Computed values

rhombohedral Ga12PtZn6 (R-3) was studied in r²SCAN, where its cell volume V (hexagonal axes, 57 atoms) equals 991.8 Å³.
rhombohedral Cd4MgO5 (R3m) was studied in GGA-PBE, where its cell volume V (hexagonal axes) equals 482.7 Å³ and its number of formula units Z equals 3.
Within r²SCAN+D3(BJ), WMo2S2Se4 (Cm) is found to have a cell volume V of 353.9 Å³ and a number of formula units Z of 2.
Within r²SCAN+rVV10, NaTlBi2 (P4/mmm) is found to have a cell volume V (4 atoms) of 117.4 Å³.